## monoclinic NaTeO2Br [P21/m, monoclinic]
r²SCAN results
unit cell volume: 200.6 Å³
number of formula units Z: 2

## Cs2SnTe3 [Cmcm]
PBE results
conventional cell volume (24 atoms): 1302 Å³

## tetragonal Hf2SiAsTe2 [P-4m2, tetragonal]
r²SCAN+rVV10 results
volume of the unit cell (Z = 1): 137.6 Å³
volume per atom: 22.93 Å³

## trigonal ZnCdSe2 [P3m1, trigonal]
LDA results
unit cell volume (4 atoms): 96.67 Å³

## Co2Ni5Ga4Sb4 [C2/m]
r²SCAN+rVV10 results
conventional cell volume (Z = 2): 462.6 Å³

## monoclinic Bi4Mg2Ba3 [C2/m, monoclinic]
r²SCAN+rVV10 results
cell volume: 664.0 Å³
number of atoms in the cell: 18

## α-copper indium diselenide
r²SCAN+rVV10 results
unit cell volume: 387.2 Å³
number of formula units Z: 4
volume per atom: 24.20 Å³

## orthorhombic Ca3Sr2O5 [Pmmn, orthorhombic]
r²SCAN results
unit-cell volume: 605.2 Å³
number of formula units Z: 4

## Li2Nb2SeS3 [P3m1]
r²SCAN results
cell volume V: 131.4 Å³
number of formula units Z: 1

## tetragonal PdNi2Co [P4/mmm, tetragonal]
r²SCAN results
unit cell volume (4 atoms): 47.64 Å³

## tetragonal CaYAlO4 (CALYO) [I4mm, tetragonal]
HSE06 results
volume of the conventional unit cell: 155.7 Å³
number of atoms in the cell: 14
volume per atom: 11.12 Å³

## CsZnInBr6 [P312]
r²SCAN results
unit cell volume: 337.9 Å³
number of formula units Z: 1

## cubic TiCoSr2O6 [Fm-3m, cubic]
r²SCAN results
conventional cell volume: 446.0 Å³
number of atoms in the cell: 40
volume per atom: 11.15 Å³

## cubic B4SbAs3 [P-43m, cubic]
MACE-MPA-0 (machine-learned potential) results
unit-cell volume (Z = 1): 118.9 Å³

## K2HF [P4/mmm]
PBE results
cell volume (4 atoms): 84.35 Å³

## hexagonal AlW2C [P63/mmc, hexagonal]
PBEsol results
cell volume V (8 atoms): 104.5 Å³

## BiThTe [P4/nmm]
optB86b-vdW results
cell volume V (6 atoms): 186.0 Å³

## CoCuAl2 [P4/mmm]
PET-OMat-S (machine-learned potential) results
unit cell volume: 49.76 Å³
number of formula units Z: 1

## Ge3S2Se [P-3m1]
r²SCAN results
unit-cell volume (Z = 1): 122.6 Å³

## ZrV2O [Cmmm]
HSE06 results
remark: doubtful: it relaxed to a cell whose proportions differ from the given one's by over 8%
unit-cell volume: 106.2 Å³
number of formula units Z: 2

## orthorhombic Pb3Cd2S3Se2 [Imm2, orthorhombic]
PBEsol results
unit cell volume: 487.6 Å³
number of formula units Z: 2

## monoclinic Cd2PbSSe2 [Cm, monoclinic]
r²SCAN results
unit-cell volume (Z = 2): 368.4 Å³

## triclinic RuW3S4 [P-1, triclinic]
MACE-MPA-0 (machine-learned potential) results
conventional cell volume: 257.0 Å³
number of atoms in the cell: 16

## hexagonal Ga2V [P6222, hexagonal]
revTPSS results
unit cell volume (Z = 3): 130.4 Å³
volume per atom: 14.49 Å³

## La2AlGa [Amm2]
r²SCAN results
volume of the unit cell: 230.8 Å³
number of atoms in the cell: 8

## RbSbTe2 [R3m]
vdW-DF2 results
volume of the unit cell (hexagonal axes, Z = 3): 510.1 Å³
volume per atom: 42.51 Å³

## tetragonal MnIF7 [P4/nmm, tetragonal]
r²SCAN results
unit cell volume (18 atoms): 257.0 Å³

## tetragonal SnCd3Li2P4 [I-42m, tetragonal]
r²SCAN+rVV10 results
unit cell volume: 426.0 Å³
number of formula units Z: 2

## orthorhombic NiCsH [Cmcm, orthorhombic]
HSE06 results
unit cell volume: 282.4 Å³
number of formula units Z: 4
volume per atom: 23.54 Å³

## orthorhombic MoTlRbS4 [Cmcm, orthorhombic]
r²SCAN+rVV10 results
volume of the conventional unit cell (28 atoms): 860.4 Å³

## hexagonal GaHf4C2Te [P-6m2, hexagonal]
PET-OMat-S (machine-learned potential) results
volume of the unit cell (Z = 1): 136.6 Å³

## rhombohedral BiSmO3 [R-3, rhombohedral]
HSE06 results
unit cell volume (hexagonal axes): 492.6 Å³
number of atoms in the cell: 30
volume per atom: 16.42 Å³